Calculated properties

Within r²SCAN + spin-orbit coupling, AuBaSe$_{3}$ (No. 11) (remark: The undoped crystal's own electrons and holes change the coefficient by 10 μV/K or more up to 10²¹ per cm³ at 300 K, up to 10²¹ at 600 K and up to 10²¹ at 900 K, and the second set's often at heavier doping and lower temperature too. Those values, of which some even have their sign reversed, hang on the overlap, and on giving electrons and holes the same relaxation time. r2SCAN can close a real gap. HSE06 gives these bands no gap) is found to have a largest principal value of the undoped σ/τ tensor at room temperature of 570 ×10¹⁸ per Ω m s, a largest principal value of the undoped σ/τ tensor at 600 K of 570 ×10¹⁸ per Ω m s, a largest principal value of the undoped σ/τ tensor at 900 K of 570 ×10¹⁸ per Ω m s, an undoped σ/τ along the second-best conducting axis at room temperature of 1.5 ×10¹⁸ per Ω m s, an undoped σ/τ along the second-best conducting axis at 600 K of 1.5 ×10¹⁸ per Ω m s and an undoped σ/τ along the second-best conducting axis at 900 K of 1.6 ×10¹⁸ per Ω m s.